{"compound": "orthorhombic YNiO3", "method": "r2SCAN", "conventional cell volume (20 atoms) [Å³]": 210.0}
{"compound": "CdZn7", "space_group": "Fm-3m", "method": "MACE-MPA-0 (machine-learned potential)", "conventional cell volume [Å³]": 512.9, "number of formula units Z": 4, "volume per atom [Å³]": 16.03}
{"compound": "MoAsTe", "space_group": "R-3m", "method": "r2SCAN+D4", "conventional cell volume (hexagonal axes) [Å³]": 402.1, "number of formula units Z": 6}
{"compound": "W4BO", "space_group": "I-4m2", "method": "PET-OMat-S (machine-learned potential)", "conventional cell volume (Z = 2) [Å³]": 164.5}